| crystal | space group | system | theory | result |
|---|---|---|---|---|
| Pd2AuLa | #160 | on the lattice of LaAuCu2 | DFT-PBEsol | lowest optical-branch frequency at the BZ center (negative for an imaginary mode) 51.20 cm⁻¹ |
| SrLiSb | P-6m2 | on the lattice of SrLiBi | GW (G₀W₀@r²SCAN) | calculated Eg 1.13 eV |
| CrZrSe3F | P-3m1 | - | r²SCAN+rVV10 | total magnetic moment per atom 0.00 Bohr magnetons per atom |
| C8H6ClN3O2S4 | #2 | - | r²SCAN+rVV10 | bulk-to-shear modulus ratio 2.57; longitudinal speed of sound 3.29 km/s; S-wave velocity VS 1.66 km/s; average acoustic velocity 1.87 km/s; Debye temperature (ΘD) 235 K; theoretical minimum κL 0.66 W/m·K |